* TiAl3(001) [I4/mmm] grown on ZrAl3(001) [I4/mmm]: r2SCAN+rVV10 ideal work of separation (W_sep) 3.30 J m⁻², shortest interfacial contact distance 2.59 Å, work function difference (TiAl3 minus ZrAl3) 0.116 eV